DFT results

When ordered SrSe2.5S0.5 (space group P1) is calculated with DFT (PBEsol), the volume of the unit cell (8 atoms) is 215.8 Å³ and the volume per atom is 26.97 Å³. We ran r2SCAN meta-GGA on Ta2Co3Ir (space group R-3m) and found that its unit cell volume (hexagonal axes, 18 atoms) is 246.7 Å³. When KAgO (space group F-43m) is calculated with r2SCAN meta-GGA, the volume of the conventional unit cell (12 atoms) is 218.0 Å³. When AlVF6 (space group R-3) is calculated with r2SCAN+U, the unit cell volume (hexagonal axes, 24 atoms) is 278.6 Å³. When Ni2CuGe3 (space group Cmmm) is calculated with r2SCAN meta-GGA, the volume of the conventional unit cell is 172.8 Å³ and the number of formula units Z is 2. When Cs3Pt3In5 (space group P-6m2) is calculated with r2SCAN meta-GGA, the volume of the unit cell is 493.0 Å³ and the number of formula units Z is 1. When ZnSi(OH)6 (space group Pc) is calculated with r2SCAN+rVV10, the cell volume (28 atoms) is 190.1 Å³. When Cr3OsO6(OH)2 (space group C2/m) is calculated with r2SCAN meta-GGA, the unit cell volume (28 atoms) is 248.4 Å³. When NiInGe (space group Cmce) is calculated with r2SCAN meta-GGA, the unit cell volume is 812.2 Å³ and the number of atoms in the cell is 48. When Ag4SiCO6 (space group Pm) is calculated with MACE-MPA-0 (machine-learned potential), the cell volume (Z = 1) is 159.8 Å³. When In2TeSe (space group P-3m1) is calculated with DFT-LDA, the unit-cell volume is 247.2 Å³ and the number of formula units Z is 2. When RuCoAl2 (space group Cmmm) is calculated with r2SCAN+rVV10, the volume of the unit cell (Z = 4) is 196.5 Å³. When GeSi4C4Sn (space group P3m1) is calculated with GFN1-xTB (tight binding), the unit cell volume (10 atoms) is 136.1 Å³. We ran r2SCAN meta-GGA on ordered Ba0.5Sr0.5CO3 (space group R-3c) and found that its cell volume V (hexagonal axes, 60 atoms) is 932.4 Å³ and its volume per atom is 15.54 Å³. We ran r2SCAN meta-GGA on Rb2CuCl2Br2 (space group Cmce) and found that its conventional cell volume is 855.8 Å³, its number of formula units Z is 4 and its volume per atom is 30.56 Å³. When Gd12Ga4O23 (space group Pm) is calculated with r2SCAN meta-GGA, the conventional cell volume (39 atoms) is 555.4 Å³ and the volume per atom is 14.24 Å³. When PSeCl (space group P3m1) is calculated with rVV10, the unit cell volume is 67.99 Å³ and the number of formula units Z is 1. We ran r2SCAN meta-GGA on AgMn2GaTe4 (space group I-42m) (remark: not the ground state) and found that its unit cell volume (16 atoms) is 501.2 Å³. We ran r2SCAN meta-GGA on ZnGa3AsTe4 (space group P1) and found that its volume of the conventional unit cell (Z = 2) is 519.7 Å³. When BeScNS (space group P63mc) is calculated with r2SCAN+rVV10, the cell volume V (8 atoms) is 106.2 Å³. When C12H4N2S2 (space group P-1) is calculated with r2SCAN+rVV10, the cell volume is 479.2 Å³ and the number of atoms in the cell is 40. When Ti4Al3Ru (space group Im-3m) is calculated with DFT (PBEsol), the unit cell volume (Z = 2) is 244.3 Å³. We ran MS2 on zincblende gallium phosphide and found that its unit cell volume (8 atoms) is 165.7 Å³. When Ti2Ta (space group Cmcm) is calculated with r2SCAN+SOC, the unit cell volume (12 atoms) is 210.6 Å³ and the volume per atom is 17.55 Å³. When In2SnSiO7 (space group Cm) is calculated with DFT (PBEsol), the unit cell volume (Z = 2) is 293.2 Å³. We ran HSE06 hybrid DFT on CaLa2SnO6 (space group R-3) and found that its conventional cell volume (hexagonal axes) is 435.3 Å³ and its number of atoms in the cell is 30. When Hg3Zn2S5 (space group I-4m2) is calculated with Stillinger-Weber (force field), the cell volume V is 456.8 Å³, the number of formula units Z is 2 and the volume per atom is 22.84 Å³. When LaHgSbS (space group R-3m) is calculated with PET-OMat-S+D3(BJ) (machine-learned potential), the unit cell volume (hexagonal axes) is 673.7 Å³ and the number of formula units Z is 6. When SmSCl (space group Pmmn) is calculated with vdW-DF-cx, the unit cell volume (Z = 2) is 164.6 Å³. We ran r2SCAN0 on BaLu2O4 (space group Pnma) and found that its cell volume V is 412.4 Å³ and its number of formula units Z is 4. We ran r2SCAN meta-GGA on macedonite (PTO) and found that its volume of the conventional unit cell is 65.26 Å³ and its number of atoms in the cell is 5. We ran r2SCAN meta-GGA on ordered Hf0.5Ti0.5Ni3 (space group P63/mmc) and found that its volume of the conventional unit cell (16 atoms) is 192.0 Å³.